Calculated properties

[r²SCAN] monoclinic La₈RhRu₃ in #8: La 5d partial density of states at the Fermi level per eV per La atom = 0.76, La 4f partial density of states at the Fermi level per eV per La atom = 0.057, Ru 4d partial density of states at the Fermi level per eV per Ru atom = 0.15, Rh 4d partial density of states at the Fermi level per eV per Rh atom = 0.11
[r²SCAN] Nb3Mo4 in I4/mmm: Nb 4d partial density of states at the Fermi level per eV per Nb atom = 0.36, Mo 4d partial density of states at the Fermi level per eV per Mo atom = 0.49